## YPt₅Sb (R3̄m, #166)
DFT (r2SCAN) results
volume: 18.2 Å^3/atom

## NbWGe4 (P4/mmm), on the lattice of VWGe4
LDA (VWN) results
electronic DOS in a window of about ±0.2 eV centered on the Fermi energy: 0.283 states/eV per atom

## chalcopyrite CuAlSe₂
DFT (PBE) results
E_form: -0.63 eV atom⁻¹

## Mg₃Pt₃ZnGe₃ (P3m1, #156)
r2SCAN, for the best-conducting or the mean polarisation results
remark: above a zero of ε1 at 2.37 eV that is too damped to count
lowest plasmon energy for the electric field along the most conductive direction or averaged over directions: 16.48 eV

## Ac₂NiMnO₆ (P4/mmm, #123)
r2SCAN+U results
volumetric mass density: 9.06 g cm⁻³
decomposition energy ΔEd (compound minus competing phases): 45 meV atom⁻¹
density of states at the Fermi level: 0.09 per eV per atom

## LaAl(BO3)2 (C2), no spin
r2SCAN+rVV10 results
volumetric mass density: 4.01 g cm⁻³
cohesive energy Ec: 6.87 eV atom⁻¹

## CdZn₄S₅ (P3m1, #156)
DFT (r2SCAN) results
volume: 20.7 Å^3/atom

## PtZn (P2₁3, #198)
a learned potential, which relaxed it where DFT didn't results
MLIP-relaxed volume: 14.36 Å^3/atom
formation energy ΔEf predicted by a machine-learned interatomic potential (MLIP) for its own relaxed structure: -0.506 eV atom⁻¹
MLIP E_hull (MLIP-relaxed structure): 128 meV atom⁻¹

## zinc-blende ZnSe
TASK results
computed Eg: 2.92 eV
measured: band gap = 2.69 eV (bulk, UV-Vis absorption)

## shandite-type Ni₃Tl₂S₂
DFT (r2SCAN) results
remark: the magnetic order is undecided
maximum atomic magnetic moment μ_max: 0.13 μB
net magnetization: 0.04 T
spin polarization ratio at the Fermi energy (absolute value): 2 %
lowest energy among non-FM spin configurations, referenced to FM: 1 meV per magnetic atom

## RbBiCo₂O₆ (Cmcm, #63), spin-restricted
r2SCAN+rVV10 results
B0: 66 GPa

## Mg2PdPt4Zn3 (Pmmm), pair: Mg Zn
a learned potential, in random cells that it relaxed and DFT didn't results
E_ord (MLIP energies, cells relaxed with the MLIP and not DFT): 4 meV atom⁻¹